MAX-phase V2GeC by LAK -> orientation-averaged shear modulus G 111 GPa, isotropic modulus of elasticity E 280 GPa, ν (polycrystalline) 0.261, stiffness matrix element C11 305 GPa, stiffness matrix element C12 125 GPa, stiffness matrix element C13 148 GPa
defect stannite HgIn2Te4 by DFT-PBE -> orientation-averaged shear modulus G 12.2 GPa, isotropic modulus of elasticity E 30.9 GPa, ν (polycrystalline) 0.263, stiffness matrix element C11 33.2 GPa, stiffness matrix element C12 20.5 GPa, stiffness matrix element C13 14.8 GPa [experiment: C11 = 43.1 GPa (defect stannite, single crystal, ultrasonic pulse superposition), C12 = 25.4 GPa (defect stannite, single crystal, 77 K or room temperature, ultrasonic pulse superposition), C13 = 21.8 GPa (defect stannite, single crystal, 77 K or room temperature, ultrasonic pulse superposition)]